{"formula": "C8H10N4O2", "sg": "P-1, No. 2", "xc": "r²SCAN+rVV10", "energy above the ground-state hull [meV per atom]": 390, "cohesive energy [eV atom⁻¹]": 4.61, "volumetric mass density [g/cc]": 1.53}
{"formula": "C6H18N4O7S2", "sg": "P-1, No. 2", "xc": "r²SCAN+rVV10", "energy above the ground-state hull [meV per atom]": 354, "cohesive energy [eV atom⁻¹]": 3.96, "volumetric mass density [g/cc]": 1.70}
{"formula": "La2Te3", "sg": "R-3c", "xc": "r²SCAN+rVV10", "energy above the ground-state hull [meV per atom]": 130, "cohesive energy [eV atom⁻¹]": 4.95, "volumetric mass density [g/cc]": 5.35, "formation energy with SOC [eV atom⁻¹]": -1.749, "observed": "La2Te3 (I-43d): cohesive energy 4.76 eV per atom (heats of formation), formation enthalpy -187.5 kcal/mol (298 K); La2Te3 (Th3P4-defect structure, I-43d): density 6.6 g/cm³"}
{"formula": "C12H10N4O6", "sg": "C2/c, No. 15", "xc": "r²SCAN+rVV10", "energy above the ground-state hull [meV per atom]": 538, "cohesive energy [eV atom⁻¹]": 4.82, "volumetric mass density [g/cc]": 1.64}
{"formula": "RbIn4Br5", "sg": "I4/m, No. 87", "xc": "r²SCAN+rVV10", "energy above the ground-state hull [meV per atom]": 70, "cohesive energy [eV atom⁻¹]": 2.81, "volumetric mass density [g/cc]": 4.34}
{"formula": "Cs6MgBr8", "sg": "Fm-3m, No. 225", "xc": "r²SCAN+rVV10", "energy above the ground-state hull [meV per atom]": 78, "cohesive energy [eV atom⁻¹]": 3.15, "volumetric mass density [g/cc]": 3.45}
{"formula": "BaInF5", "sg": "P2_12_12_1, No. 19", "xc": "r2SCAN", "energy above the ground-state hull [meV per atom]": 36, "cohesive energy [eV atom⁻¹]": 4.68, "volumetric mass density [g/cc]": 5.79}
{"formula": "silver neptunyl(V) selenite", "sg": "P-1, No. 2", "xc": "r²SCAN+U", "energy above the ground-state hull [meV per atom]": 0.0, "volumetric mass density [g/cc]": 7.02}
{"formula": "BaMn2(PO4)2", "sg": "C2, No. 5", "xc": "r²SCAN+U", "energy above the ground-state hull [meV per atom]": 8, "volumetric mass density [g/cc]": 3.66}
{"formula": "ZnTiWO6", "sg": "P-31c, No. 163", "xc": "r2SCAN", "energy above the ground-state hull [meV per atom]": 85, "cohesive energy [eV atom⁻¹]": 5.91, "volumetric mass density [g/cc]": 6.66, "formation energy with SOC [eV atom⁻¹]": -2.445}
{"formula": "NiNCl2", "sg": "C2/m, No. 12", "xc": "r²SCAN+U+rVV10", "energy above the ground-state hull [meV per atom]": 8, "volumetric mass density [g/cc]": 2.62}
{"formula": "Na6UO6", "sg": "R-3, No. 148", "xc": "r2SCAN", "energy above the ground-state hull [meV per atom]": 0.0, "cohesive energy [eV atom⁻¹]": 4.50, "volumetric mass density [g/cc]": 4.31, "formation energy with SOC [eV atom⁻¹]": -2.296}
{"formula": "La3As2O7Cl", "sg": "P42/mnm", "xc": "r2SCAN", "energy above the ground-state hull [meV per atom]": 0.0, "cohesive energy [eV atom⁻¹]": 5.85, "volumetric mass density [g/cc]": 4.98}
{"formula": "RbLiN2H4S2O6", "sg": "P-1, No. 2", "xc": "r2SCAN", "energy above the ground-state hull [meV per atom]": 74, "cohesive energy [eV atom⁻¹]": 4.00, "volumetric mass density [g/cc]": 2.46}
{"formula": "LiSr2IO6", "sg": "C2/m, No. 12", "xc": "r2SCAN", "energy above the ground-state hull [meV per atom]": 0.0, "cohesive energy [eV atom⁻¹]": 4.37, "volumetric mass density [g/cc]": 5.42, "formation energy with SOC [eV atom⁻¹]": -2.017}
{"formula": "Na3Ir2O6", "sg": "R-3, No. 148", "xc": "r2SCAN", "energy above the ground-state hull [meV per atom]": 74, "cohesive energy [eV atom⁻¹]": 4.39, "volumetric mass density [g/cc]": 6.33, "formation energy with SOC [eV atom⁻¹]": -1.264}
{"formula": "C16H13BrN2O4S", "sg": "P-1, No. 2", "xc": "r²SCAN+rVV10", "energy above the ground-state hull [meV per atom]": 254, "cohesive energy [eV atom⁻¹]": 5.06, "volumetric mass density [g/cc]": 1.79}
{"formula": "Ba2RhTaO6", "sg": "Fm-3m, No. 225", "xc": "r2SCAN", "energy above the ground-state hull [meV per atom]": 17, "cohesive energy [eV atom⁻¹]": 6.19, "volumetric mass density [g/cc]": 8.18, "formation energy with SOC [eV atom⁻¹]": -2.736}
{"formula": "TlSrPuBr6", "sg": "P-31c, No. 163", "xc": "r²SCAN+rVV10", "energy above the ground-state hull [meV per atom]": 65, "cohesive energy [eV atom⁻¹]": 3.71, "volumetric mass density [g/cc]": 4.92, "formation energy with SOC [eV atom⁻¹]": -1.801}
{"formula": "ThPuCl6", "sg": "R-3, No. 148", "xc": "r²SCAN+rVV10", "energy above the ground-state hull [meV per atom]": 103, "cohesive energy [eV atom⁻¹]": 4.65, "volumetric mass density [g/cc]": 4.68, "formation energy with SOC [eV atom⁻¹]": -2.366}
{"formula": "AgIn3P2Se2", "sg": "P-4m2, No. 115", "xc": "r²SCAN+rVV10", "energy above the ground-state hull [meV per atom]": 12, "cohesive energy [eV atom⁻¹]": 3.37, "volumetric mass density [g/cc]": 5.26}
{"formula": "BiAuO3", "sg": "Pbcm, No. 57", "xc": "r2SCAN", "energy above the ground-state hull [meV per atom]": 5, "cohesive energy [eV atom⁻¹]": 3.60, "volumetric mass density [g/cc]": 10.16, "formation energy with SOC [eV atom⁻¹]": -0.676}
{"formula": "C17H12N2O4", "sg": "P-1", "xc": "r²SCAN+rVV10", "energy above the ground-state hull [meV per atom]": 322, "cohesive energy [eV atom⁻¹]": 5.26, "volumetric mass density [g/cc]": 1.49}
{"formula": "TeClF3", "sg": "P4_1, No. 76", "xc": "r²SCAN+rVV10", "energy above the ground-state hull [meV per atom]": 50, "cohesive energy [eV atom⁻¹]": 3.15, "volumetric mass density [g/cc]": 3.35, "formation energy with SOC [eV atom⁻¹]": -1.841}
{"formula": "BaCu2O4", "sg": "I4_1/a, No. 88", "xc": "r2SCAN", "energy above the ground-state hull [meV per atom]": 42, "cohesive energy [eV atom⁻¹]": 4.43, "volumetric mass density [g/cc]": 5.87}
{"formula": "BaMo2O5(SeO3)2", "sg": "Cmc21", "xc": "r2SCAN", "energy above the ground-state hull [meV per atom]": 0.0, "cohesive energy [eV atom⁻¹]": 4.94, "volumetric mass density [g/cc]": 4.43}
{"formula": "CsRb2ScI6", "sg": "R3, No. 146", "xc": "r²SCAN+rVV10", "energy above the ground-state hull [meV per atom]": 73, "cohesive energy [eV atom⁻¹]": 3.11, "volumetric mass density [g/cc]": 3.76, "formation energy with SOC [eV atom⁻¹]": -1.558}
{"formula": "RbLuMgSe3", "sg": "Cmcm, No. 63", "xc": "r²SCAN+rVV10", "energy above the ground-state hull [meV per atom]": 38, "cohesive energy [eV atom⁻¹]": 4.32, "volumetric mass density [g/cc]": 5.08}
{"formula": "RbPuMo2O8", "sg": "P-3m1, No. 164", "xc": "r2SCAN", "energy above the ground-state hull [meV per atom]": 31, "cohesive energy [eV atom⁻¹]": 5.68, "volumetric mass density [g/cc]": 4.41, "formation energy with SOC [eV atom⁻¹]": -2.499}
{"formula": "CsLiThS3", "sg": "Cmcm, No. 63", "xc": "r²SCAN+rVV10", "energy above the ground-state hull [meV per atom]": 0.0, "cohesive energy [eV atom⁻¹]": 4.97, "volumetric mass density [g/cc]": 4.60, "formation energy with SOC [eV atom⁻¹]": -1.975}
{"formula": "C8H6IN3", "sg": "Pna2_1, No. 33", "xc": "r²SCAN+rVV10", "energy above the ground-state hull [meV per atom]": 351, "cohesive energy [eV atom⁻¹]": 4.96, "volumetric mass density [g/cc]": 2.13, "formation energy with SOC [eV atom⁻¹]": 0.121}
{"formula": "Cs2TlSbBr6", "sg": "P2_1/c, No. 14", "xc": "r²SCAN+rVV10", "energy above the ground-state hull [meV per atom]": 25, "cohesive energy [eV atom⁻¹]": 2.88, "volumetric mass density [g/cc]": 4.56, "formation energy with SOC [eV atom⁻¹]": -1.295}